Simulation summary

Crystal & Symmetry & Method & Result \\
\hline
ν-DyBO3 & P-1 & r2SCAN & hole effective mass along a direction 4° from [1$\bar{1}$$\bar{1}$] 1.3 m_0; hole effective mass along a direction 3° from [01$\bar{1}$] 2.8 m_0; hole effective mass along a direction 20° from [111] 11 m_0 \\
C$_{6}$H$_{10}$AuCl & P4$_{1}$ & r2SCAN+rVV10 & hole effective mass along [001] 0.92 m_0 \\
PbFeP$_{2}$O$_{7}$ & P2$_{1}$/c & r2SCAN+U & hole eff. mass (a direction) 46 m_0 \\
Ag2CdSiSe4 & I-42m & r2SCAN+rVV10 & in-plane (ab) hole effective mass 0.63 m_0; hole effective mass along [001] 21 m_0 \\
CsSnSeS2 & P-1 & r2SCAN+rVV10 & hole effective mass along a direction 19° from [111] 1.3 m_0; hole effective mass along a direction 16° from [01$\bar{1}$] 3.5 m_0; hole effective mass along a direction 10° from [1$\bar{1}$$\bar{1}$] 10 m_0 \\
C$_{9}$H$_{17}$NO$_{3}$ & P2$_{1}$ & r2SCAN+rVV10 & hole mass along the b-axis 10 m_0; m* of holes at 14° from the a-axis 20 m_0 \\
Mn$_{5}$Cr(PO$_{4}$)$_{6}$ & P1 & r2SCAN+U & m$_{h}$ at 10° to the (001) plane normal 1.9 m_0; hole effective mass along a direction 14° from [110] 6.7 m_0; hole effective mass along a direction 11° from [1$\bar{1}$0] 18 m_0 \\
Sr$_{2}$GeO$_{4}$ & Ama2 & r2SCAN & hole eff. mass (a direction) 0.59 m_0; hole effective mass along [001] 4.3 m_0; hole mass along the b-axis 4.4 m_0 \\